Simulation summary

compound; symmetry; method; theoretical whole band gap of the insulating spin [eV]
tetragonal europium(II) molybdate; I4_1/a, #88; r²SCAN; 4.27
trigonal Mn2PbKBr8; P-3, #147; r2SCAN+U+rVV10; 3.93
KAg2IrF8; P2/m; r²SCAN; 2.90